DFT results

Calculations on InZnPS (R3m) with r²SCAN+rVV10 yield a conventional cell volume (hexagonal axes, 12 atoms) of 272.0 Å³.
With DFT-PBEsol, we obtain for nitratine (NaNO₃) (R-3c) a conventional cell volume (hexagonal axes) of 375.3 Å³ and a number of atoms in the cell of 30.
Calculations on TiVN₂ (P-3m1) with MACE-MPA-0 (machine-learned potential) yield a conventional cell volume of 37.17 Å³ and a number of formula units Z of 1.
With DFT-r2SCAN, we obtain for ZnNaK₃P₁₄ (P1) a conventional cell volume of 510.5 Å³ and a number of atoms in the cell of 19.
Calculations on CH₃NH₃GeCl₃ perovskite (R3m) with DFT-r2SCAN yield a conventional cell volume (hexagonal axes) of 547.2 Å³, a number of formula units Z of 3 and a volume per atom of 15.20 Å³.
Calculations on PtBaSb (P-6m2) with BLYP yield a conventional cell volume (3 atoms) of 96.73 Å³.
With r²SCAN+rVV10, we obtain for SnSb2 (P4/mmm) a conventional cell volume of 85.95 Å³ and a number of atoms in the cell of 3.
With DFT (LDA), we obtain for hcp La (P63/mmc) a conventional cell volume of 65.45 Å³ and a number of atoms in the cell of 2.
With DFT-r2SCAN, we obtain for KCuTe (P63/mmc) a conventional cell volume of 171.6 Å³ and a number of formula units Z of 2.
Calculations on PbZn₅Ce₂ (Cmcm) with DFT-r2SCAN yield a conventional cell volume (Z = 4) of 681.3 Å³.
With SevenNet-l3i5 (machine-learned potential), we obtain for IrSrBaO₄ (Cmmm) a conventional cell volume of 423.7 Å³ and a number of atoms in the cell of 28.
Calculations on TiCo₂O₄ (R3m) with r²SCAN+U+rVV10 yield a conventional cell volume (hexagonal axes, Z = 6) of 450.2 Å³.